First-principles data

1. tetragonal SrGa4 in #139: r2SCAN meta-GGA nearest-neighbour Ga–Ga distance 2.51 Å, Sr–Ga nearest-neighbor distance 3.37 Å
2. monoclinic C16H14Cr2O4Se in #15: r2SCAN+rVV10 average partial charge on chromium by Bader partitioning 1.18 e, average partial charge on hydrogen by Bader partitioning 0.07 e, average partial charge on carbon by Bader partitioning 0.12 e, average partial charge on oxygen by Bader partitioning -1.22 e, average partial charge on selenium by Bader partitioning -0.48 e
3. monoclinic Sr2Mg2As3 in #12: r2SCAN + spin-orbit coupling (remark: The undoped crystal's own electrons and holes change the coefficient by 10 μV/K or more up to 10¹⁸ per cm³ at 600 K and up to 10¹⁹ at 900 K, and the second set's often at heavier doping and lower temperature too. Those values hang on the gap, and on giving electrons and holes the same relaxation time. r2SCAN usually makes a gap too narrow. HSE06 gives these bands a gap of 1.00 eV) Seebeck coefficient S of the undoped material in its most conductive direction at 600 K 221 μV K⁻¹, Seebeck coefficient S of the undoped material in its most conductive direction at 900 K 199 μV K⁻¹, undoped Seebeck coefficient along the second-best conducting direction at 600 K -397 μV K⁻¹, undoped Seebeck coefficient along the second-best conducting direction at 900 K -253 μV K⁻¹, intrinsic thermopower along the third most conductive direction at 600 K 118 μV K⁻¹, intrinsic thermopower along the third most conductive direction at 900 K 58 μV K⁻¹
4. W2FePt9 in P4/mmm: DFT-LDA electronic density of states near the Fermi level (within about 0.4 eV) 1.125 states/eV per atom, spin polarisation in the vicinity of the Fermi level -32.18 %, maximum local spin moment 3.107 μ_B
5. hexagonal GdAuSn in #186: r2SCAN meta-GGA zz component of the Gd electric-field-gradient tensor in its principal axis system 0.19 ×10²¹ V/m², absolute value of the nuclear quadrupole coupling constant of gadolinium 5.92 MHz, highest nuclear quadrupole resonance frequency of gadolinium 2.97 MHz, zz component of the Sn electric-field-gradient tensor in its principal axis system 9.20 ×10²¹ V/m², Sn quadrupolar asymmetry parameter η_Q 0.01
6. hexagonal C(0001) grown on HfS2(0001): r2SCAN+rVV10 (remark: this method failed a lab check: work of separation) W_sep 0.35 J/m2
7. rhombohedral ordered Sr1.75Ca0.25CoFeO6 in #160: r2SCAN+U average partial charge on strontium by Bader partitioning 1.63 e, average partial charge on calcium by Bader partitioning 1.65 e, average partial charge on cobalt by Bader partitioning 1.77 e, average partial charge on iron by Bader partitioning 1.97 e, average partial charge on oxygen by Bader partitioning -1.17 e
8. Sr4Ta2O9 in P63/m, O vacancy, site 12i at 0.08 0.35 0.6: DD-RSH-CAM ε(-1/-2) − E_v 6.76 eV, E_c − ε(-1/-2) 0.86 eV
9. monoclinic ordered ZnGa2.5Al2.5 in #12: r2SCAN meta-GGA Zn–Al nearest-neighbor distance 2.61 Å, Ga–Al nearest-neighbor distance 2.67 Å, nearest-neighbour Ga–Ga distance 2.73 Å
10. tetragonal Ba5Ho8Zn4O21 in #87: r2SCAN meta-GGA rms atomic displacement of barium per Cartesian direction at 0 K 0.036 Å, rms atomic displacement of holmium per Cartesian direction at 0 K 0.029 Å, rms atomic displacement of zinc per Cartesian direction at 0 K 0.039 Å, rms atomic displacement of oxygen per Cartesian direction at 0 K 0.057 Å
11. TlAcOBr2 in P4/nmm: r2SCAN+rVV10 E_above_hull 96 meV/atom, cohesive energy E_c 4.70 eV atom⁻¹, crystal density 6.45 g/cm³, spin-orbit-corrected formation energy per atom -2.261 eV atom⁻¹
12. trigonal TiV3In2C2 in #156: r2SCAN meta-GGA G-modulus 106 GPa, Young's modulus (Y) 253 GPa, Poisson's ratio ν 0.20, crystal density 6.89 g/cm³, bulk modulus −V(∂P/∂V) 140 GPa, universal anisotropy factor A_U 0.10
13. hexagonal ScPd2Zn3 in #191: r2SCAN meta-GGA optical reflectivity R at 450 nm 46 %, optical reflectivity R at 550 nm 43 %, optical reflectivity R at 633 nm 58 %, optical reflectivity R at 650 nm 59 %
14. tetragonal Ta4Nb5W in #123: r2SCAN meta-GGA formation energy 0.0 eV atom⁻¹
15. rhombohedral BaC2O2N2 in #167, (10-110) surface plane, terminated by O over N, from the bulk band edges: r2SCAN meta-GGA E_vac − E_VBM 6.2 eV
16. orthorhombic RuIr2Co in #47, spins parallel: DFT-LDA electronic density of states near the Fermi level (within about 0.4 eV) 1.130 states/eV per atom, spin polarisation in the vicinity of the Fermi level -11.37 %, maximum local spin moment 1.014 μ_B